Calculated properties

When TlGeF5 (C2/c) is calculated with r²SCAN, the cell volume is 438.2 Å³ and the number of formula units Z is 4.
We ran MACE-MPA-0 (machine-learned potential) on LuScAl2O6 (P21/c) and found that its unit cell volume is 224.3 Å³ and its number of atoms in the cell is 20.
We ran GGA-PBEsol on Mo3NiRh2 (P-6m2) and found that its volume of the conventional unit cell is 83.27 Å³ and its number of atoms in the cell is 6.
We ran r²SCAN on IrRh (C2/m) and found that its unit cell volume (Z = 4) is 112.0 Å³.
When As3Sc4 (Pnma) is calculated with r²SCAN+rVV10, the cell volume V is 593.9 Å³, the number of formula units Z is 4 and the volume per atom is 21.21 Å³.
We ran HSE on K2O6RuTa (P4/mmm) and found that its unit cell volume (Z = 1) is 121.3 Å³.
We ran r²SCAN on beta-BiFeO3 (Pnma) (remark: not the ground state) and found that its cell volume is 241.7 Å³ and its number of atoms in the cell is 20.
We ran r²SCAN on CuVO3 (R-3c) and found that its unit cell volume (hexagonal axes) is 286.5 Å³ and its number of formula units Z is 6.